Computed values

Cu1 Sr1 Ti1 (Cmcm, No. 63)
functional: r2SCAN meta-GGA
density: 3.92 g/cm³
energy above competing phases: 146 meV/atom
cohesive energy: 3.41 eV/atom
states at Fermi level: 0.58 per eV per atom

a-Al–Mg–B–O–N (29.2 at.% Al, 9.9 at.% Mg, 3.9 at.% B, 51.9 at.% O and 5.1 at.% N)
functional: r2SCAN+rVV10
remark: a learned potential made the glass
harmonic heat capacity (100 K): 0.244 J/(g K)
harmonic heat capacity (150 K): 0.424 J/(g K)
harmonic heat capacity (200 K): 0.582 J/(g K)
harmonic heat capacity (250 K): 0.711 J/(g K)
harmonic heat capacity (300 K): 0.814 J/(g K)
harmonic heat capacity (400 K): 0.957 J/(g K)

Ag2 In5 Y4 (P2/m, No. 10)
functional: r2SCAN meta-GGA
electrons per atom (filled shells, Y 4d): 2.1
band centre from the Fermi level (filled shells, Y 4d): -2.02 eV
electrons per atom (filled shells, Ag 4d): 9.7
band centre from the Fermi level (filled shells, Ag 4d): -5.43 eV
electrons per atom (filled shells, In 5s): 1.1
band centre from the Fermi level (filled shells, In 5s): -5.64 eV

In4 La2 Pt1 Rh1 (Amm2, No. 38)
functional: r2SCAN meta-GGA
mean Bader basin volume (La): 23.1 Å³
mean Bader basin volume (Rh): 23.3 Å³
mean Bader basin volume (Pt): 26.3 Å³
mean Bader basin volume (In): 23.2 Å³